Simulation summary

Compound, Symmetry, Case, Method, Mean atomic volume at 300 K by SCPH with a machine-learned force field (MLFF) [Å^3/atom]
NiLiRbF6, F-43m, temperature: 300, "PET-OMAD, anharmonic (SCPH), at 300 K (on a structure that the potential relaxed and DFT didn't)", 14.42
AcTlF6, R-3, temperature: 300, "PET-OMat, anharmonic (SCPH), at 300 K (on a structure that the potential relaxed and DFT didn't)", 14.53
BiAgF4, P4/mmm, temperature: 300, "PET-OMAD, anharmonic (SCPH), at 300 K (on a structure that the potential relaxed and DFT didn't)", 15.42
CaAgBr3, R-3c, temperature: 300, "PET-OMAD, anharmonic (SCPH), at 300 K (on a structure that the potential relaxed and DFT didn't)", 30.20
HgPbF4, R-3m, temperature: 300, "PET-OMAD, anharmonic (SCPH), at 300 K (on a structure that the potential relaxed and DFT didn't)", 15.94
CaNiF6, R-3m, temperature: 300, "PET-OMat, anharmonic (SCPH), at 300 K (on a structure that the potential relaxed and DFT didn't)", 12.32
AgPb2SbTe4, Cmmm, temperature: 300, "PET-OMAD, anharmonic (SCPH), at 300 K (on a structure that the potential relaxed and DFT didn't)", 31.08
RbLi2AcF6, P4/mmm, temperature: 300, "PET-MAD, anharmonic (SCPH), at 300 K, on a structure that the potential relaxed and DFT didn't", 12.65